Task: estimate the HSE06 result for Cu$_{3}$NiTe$_{2}$Se$_{2}$ in Cmm2.
Answer: unit cell volume (16 atoms) 383.7 Å³

Task: estimate the r2SCAN+rVV10 result for Y$_{2}$CuSb$_{4}$ in P-4m2.
Answer: unit-cell volume 174.9 Å³, number of formula units Z 1 and volume per atom 24.98 Å³

Q: What does PET-OMat-S (machine-learned potential) give for V$_{3}$Mo$_{3}$N$_{4}$ in P4mm?
A: The volume of the unit cell is 105.1 Å³, the number of formula units Z is 1 and the volume per atom is 10.51 Å³.

Task: estimate the r2SCAN+rVV10 result for Fr$_{2}$ZrAg$_{2}$Po$_{4}$ in C222.
Answer: unit-cell volume (Z = 2) 704.5 Å³

Q: What does r2SCAN give for Sr$_{3}$Mg$_{2}$In$_{4}$ in C2/m?
A: The volume of the conventional unit cell (18 atoms) is 558.9 Å³ and the volume per atom is 31.05 Å³.

Task: estimate the r2SCAN result for V6PdGe in Pm-3.
Answer: conventional cell volume (Z = 1) 110.0 Å³

Task: estimate the r2SCAN result for Sc$_{3}$S$_{4}$ in C2/m.
Answer: conventional cell volume 282.1 Å³ and number of atoms in the cell 14

Task: estimate the r2SCAN result for Ta2Au2Ge in P4/mbm.
Answer: unit cell volume (Z = 2) 180.4 Å³

Q: What does r2SCAN+SOC give for RuCu2Al in Pmmm?
A: The volume of the conventional unit cell is 50.11 Å³, the number of formula units Z is 1 and the volume per atom is 12.53 Å³.

Q: What does HSE06+D3 give for C$_{18}$H$_{12}$ClN$_{3}$O$_{3}$ in P-1?
A: The cell volume is 758.7 Å³ and the number of formula units Z is 2.

Task: estimate the AM05 result for BaSrO$_{2}$ in Cmmm.
Answer: unit cell volume 396.1 Å³ and number of atoms in the cell 16

Task: estimate the PBE result for Ti$_{3}$Sb in Pm-3n.
Answer: conventional cell volume (Z = 2) 142.2 Å³

Task: estimate the HSEsol result for Ba$_{23}$PbMo$_{8}$O$_{48}$ in P-1.
Answer: unit cell volume (Z = 1) 1295 Å³

Q: What does MACE-MPA-0 (machine-learned potential) give for BiInS$_{3}$ in P2$_{1}$/m?
A: The unit cell volume is 262.9 Å³ and the number of atoms in the cell is 10.

Q: What does PBE give for TiCoGe in P-62m?
A: The unit cell volume is 124.0 Å³ and the number of atoms in the cell is 9.

Q: What does MACE-MPA-0 (machine-learned potential) give for HfSnSe$_{4}$ in Cmmm?
A: The unit cell volume is 324.9 Å³ and the number of atoms in the cell is 12.

Q: What does r2SCAN give for YZr$_{2}$N$_{3}$ in P-3m1?
A: The unit cell volume is 76.62 Å³, the number of formula units Z is 1 and the volume per atom is 12.77 Å³.

Q: What does rVV10 give for TaSnPt$_{2}$Se$_{8}$ in Pm?
A: The unit cell volume is 290.2 Å³ and the number of formula units Z is 1.

Task: estimate the r2SCAN result for BaCaSiBi in Pmmm.
Answer: unit cell volume (Z = 1) 125.1 Å³ and volume per atom 31.26 Å³

Q: What does r2SCAN give for Rb$_{2}$LaReN$_{4}$ in I-4?
A: The cell volume is 344.4 Å³ and the number of formula units Z is 2.

Task: estimate the r2SCAN result for CaMn$_{4}$Sn$_{6}$ in I-42m.
Answer: unit-cell volume (22 atoms) 489.1 Å³

Q: What does LDA give for Ge$_{5}$Si$_{7}$ in P3m1?
A: The unit cell volume is 245.0 Å³ and the number of atoms in the cell is 12.

Task: estimate the revPBE result for Nb in Im-3m.
Answer: cell volume (2 atoms) 36.78 Å³

Task: estimate the r2SCAN result for CsOsF$_{6}$ in R-3m.
Answer: volume of the conventional unit cell (hexagonal axes, 24 atoms) 447.2 Å³